Calculated properties

HISS run on CdPbSe4Sn2 in P2/m finished: unit cell volume = 211.8 Å³, number of formula units Z = 1, volume per atom = 26.48 Å³
r2SCAN+rVV10 run on SnBr4 in P21/c finished: unit cell volume (20 atoms) = 709.2 Å³
r2SCAN+rVV10 run on As12ReSn2Tc5 in P-42m finished: unit cell volume = 686.4 Å³, number of atoms in the cell = 40
r2SCAN run on Dy2GeO6Pd in P21/c finished: unit cell volume (40 atoms) = 532.0 Å³, volume per atom = 13.30 Å³